[r2SCAN] orthorhombic Pd₂Fe₂La₃Ge₄ (Immm): unit cell volume = 460.0 Å³, number of atoms in the cell = 22, volume per atom = 20.91 Å³
[LDA] cubic BiInCs₂F₆ (Fm3̄m): unit cell volume = 837.6 Å³, number of formula units Z = 4, volume per atom = 20.94 Å³
[SCAN] rhombohedral Sb2Te3 (R-3m): unit cell volume (hexagonal axes) = 508.5 Å³, number of formula units Z = 3
[r2SCAN+D3(BJ)] SnSSe (P2): unit cell volume (3 atoms) = 84.89 Å³, volume per atom = 28.30 Å³